First-principles data

Q: What does r²SCAN with HSE06 band edges give for the tin vacancy (V_{Sn}) in SnHfSi2O7 in C2 (remark: further charges may be stable)?
A: The (2+/−) level relative to the valence band maximum is 1.16 eV, the (2+/−) level's depth below the conduction band minimum is 3.01 eV, the (−/2−) level relative to the valence band maximum is 1.44 eV and the (−/2−) level's depth below the conduction band minimum is 2.72 eV.

Task: estimate the HSE06 hybrid DFT result for the vanadium vacancy (Vac_{V}) in V2O5 in Pnma (Wyckoff position 4c at (0.37, 0.25, 0.02)) (remark: further charges may be stable).
Answer: (−/2−) level relative to the valence band maximum 2.72 eV and (−/2−) level's depth below the conduction band minimum 0.84 eV

Q: What does HSE06 hybrid DFT give for palladium replacing tantalum (Pd_{Ta}) in a-Ta–O (28.6 at.% Ta and 71.4 at.% O) (site-to-site average) (remark: this method failed its lab check; a learned potential made the glass)?
A: The (0/−) level relative to the valence band maximum is 1.74 eV, the (0/−) level's depth below the conduction band minimum is 3.15 eV, the (−/2−) level relative to the valence band maximum is 2.07 eV, the (−/2−) level's depth below the conduction band minimum is 2.81 eV, the (2−/3−) level relative to the valence band maximum is 2.43 eV and the (2−/3−) level's depth below the conduction band minimum is 2.46 eV.

Q: What does DD-RSH-CAM give for O vacancy in Au2O(SeO3)2 in Pba2 (site 2a at 0 0 0.69)?
A: The (0/−) level relative to the valence band maximum is 2.82 eV, the (0/−) level's depth below the conduction band minimum is 1.34 eV, the (−/2−) level relative to the valence band maximum is 3.97 eV and the (−/2−) level's depth below the conduction band minimum is 0.19 eV.

Task: estimate the DD-RSH-CAM result for nitrogen replacing selenium (N_{Se}) in AlCu2BSe4 in I-4.
Answer: (0/−) level relative to the valence band maximum 0.55 eV and (0/−) level's depth below the conduction band minimum 2.54 eV

Task: estimate the r²SCAN with HSE06 band edges result for a zinc-on-calcium antisite (Zn_{Ca}) in ZnCa5O6 in C2/m (Wyckoff position 4g (0, 0.34, 0)) (remark: further charges may be stable).
Answer: (+/0) level relative to the valence band maximum 0.98 eV and (+/0) level's depth below the conduction band minimum 4.17 eV

Q: What does DD-RSH-CAM give for the strontium vacancy (V_{Sr}) in GaSr2BaO4F in I4/mcm?
A: The (+/−) level relative to the valence band maximum is 1.75 eV, the (+/−) level's depth below the conduction band minimum is 5.67 eV, the (−/2−) level relative to the valence band maximum is 2.48 eV and the (−/2−) level's depth below the conduction band minimum is 4.95 eV.

Task: estimate the r²SCAN with HSE06 band edges result for Cr on Nb's site in Ba2LaNbO6 in C2/m.
Answer: (+/0) level relative to the valence band maximum 1.52 eV, (+/0) level's depth below the conduction band minimum 3.07 eV, (0/−) level relative to the valence band maximum 2.02 eV, (0/−) level's depth below the conduction band minimum 2.56 eV, (−/2−) level relative to the valence band maximum 2.69 eV and (−/2−) level's depth below the conduction band minimum 1.89 eV

Q: What does r2SCAN meta-GGA give for the complex formed by tantalum replacing tin and antimony replacing tin (Ta_{Sn}–Sb_{Sn}) in cassiterite (SnO2) (remark: at or just beyond a band edge in HSE06)?
A: The (2+/0) level relative to the valence band maximum is 2.15 eV.

Q: What does r2SCAN meta-GGA give for Sn on Hf's site next to Y on Hf's site in monoclinic HfO2 in P21/c?
A: The (0/−) level relative to the valence band maximum is 0.04 eV and the (−/3−) level relative to the valence band maximum is 4.03 eV.

Q: What does DD-RSH-CAM give for the molybdenum interstitial (Mo_{i}) in bixbyite Dy2O3 (remark: further charges may be stable; 4f levels left out)?
A: The (3+/2+) level relative to the valence band maximum is 4.08 eV, the (3+/2+) level's depth below the conduction band minimum is 2.83 eV, the (2+/+) level relative to the valence band maximum is 4.33 eV, the (2+/+) level's depth below the conduction band minimum is 2.58 eV, the (+/0) level relative to the valence band maximum is 5.40 eV and the (+/0) level's depth below the conduction band minimum is 1.51 eV.

Q: What does r2SCAN meta-GGA give for silicon replacing germanium (Si_{Ge}) in a-Ge–O (33.3 at.% Ge and 66.7 at.% O) (site-to-site average) (remark: the same calculation in HSE06 failed its lab check; a learned potential made the glass; only 3 of 6 sites gave a value)?
A: The (0/−) level relative to the valence band maximum is 4.36 eV and the (−/2−) level relative to the valence band maximum is 3.56 eV.

Q: What does r²SCAN+rVV10 with HSE06 band edges give for Co on Sn's site in La3CuSnSe7 in P63?
A: The (+/0) level relative to the valence band maximum is 0.22 eV, the (+/0) level's depth below the conduction band minimum is 1.96 eV, the (0/−) level relative to the valence band maximum is 0.49 eV, the (0/−) level's depth below the conduction band minimum is 1.69 eV, the (−/2−) level relative to the valence band maximum is 0.92 eV and the (−/2−) level's depth below the conduction band minimum is 1.26 eV.

Task: estimate the HSE06 hybrid DFT result for N on O's site in Na3SbO3 in I-43m.
Answer: (0/−) level relative to the valence band maximum 1.96 eV and (0/−) level's depth below the conduction band minimum 2.13 eV

Q: What does PBE0 give for the complex formed by zinc replacing gallium and nitrogen replacing oxygen (Zn_{Ga}–N_{O}) in monoclinic Ga2O3 (remark: the host may rearrange around N_O–Zn_Ga(+4))?
A: The (4+/3+) level relative to the valence band maximum is 0.99 eV.

Q: What does HSE06 hybrid DFT give for the silicon self-interstitial (Si_{i}) in ZrSi2O6 in C2/c?
A: The (4+/2+) level relative to the valence band maximum is 2.77 eV, the (4+/2+) level's depth below the conduction band minimum is 4.02 eV, the (2+/+) level relative to the valence band maximum is 4.41 eV, the (2+/+) level's depth below the conduction band minimum is 2.37 eV, the (+/0) level relative to the valence band maximum is 4.78 eV and the (+/0) level's depth below the conduction band minimum is 2.01 eV.

Task: estimate the r²SCAN with HSE06 band edges result for C on O's site in TbPO4 in I41/amd (remark: further charges may be stable; 4f levels left out).
Answer: (0/−) level relative to the valence band maximum 4.18 eV, (0/−) level's depth below the conduction band minimum 3.70 eV, (−/2−) level relative to the valence band maximum 5.20 eV and (−/2−) level's depth below the conduction band minimum 2.68 eV

Q: What does r²SCAN with HSE06 band edges give for Sb on Sn's site in SnGe3O8 in Immm (remark: further charges may be stable)?
A: The (+/0) level relative to the valence band maximum is 3.26 eV and the (+/0) level's depth below the conduction band minimum is 0.02 eV.

Task: estimate the HSE06 hybrid DFT result for interstitial F in Sn(PF6)F in P1.
Answer: (+/−) level relative to the valence band maximum 2.75 eV and (+/−) level's depth below the conduction band minimum 3.49 eV

Task: estimate the r²SCAN with HSE06 band edges result for O vacancy in SrSeO3 in P21/m (site 2e at 0.83 0.25 0.89) (remark: further charges may be stable).
Answer: (2+/+) level relative to the valence band maximum 1.45 eV, (2+/+) level's depth below the conduction band minimum 3.70 eV, (+/0) level relative to the valence band maximum 1.96 eV and (+/0) level's depth below the conduction band minimum 3.19 eV

Task: estimate the HSE06 hybrid DFT result for arsenic replacing silicon (As_{Si}) in hexagonal WSi2 in P6222 (remark: further charges may be stable).
Answer: (+/0) level relative to the valence band maximum 0.44 eV and (+/0) level's depth below the conduction band minimum 0.00 eV

Q: What does HSE06 hybrid DFT give for the complex formed by yttrium replacing aluminum and lithium replacing aluminum (Y_{Al}–Li_{Al}) in AlN (remark: the host may rearrange around Li_Al–Y_Al(+2); the host may rearrange around Li_Al–Y_Al(+1))?
A: The (2+/+) level relative to the valence band maximum is 0.07 eV and the (2+/+) level's depth below the conduction band minimum is 5.53 eV.

Task: estimate the HSE06 hybrid DFT result for titanium replacing tantalum (Ti_{Ta}) in wolframite-type TaGaO4 in P2/c (remark: further charges may be stable).
Answer: (3+/+) level relative to the valence band maximum 0.89 eV, (3+/+) level's depth below the conduction band minimum 4.30 eV, (+/−) level relative to the valence band maximum 1.07 eV, (+/−) level's depth below the conduction band minimum 4.11 eV, (−/2−) level relative to the valence band maximum 4.74 eV and (−/2−) level's depth below the conduction band minimum 0.45 eV

Task: estimate the r²SCAN+rVV10 with HSE06 band edges result for an antimony-on-arsenic antisite (Sb_{As}) in ordered Ca3SbAs0.5P0.5 in P21/c.
Answer: (+/0) level relative to the valence band maximum 0.13 eV and (+/0) level's depth below the conduction band minimum 1.57 eV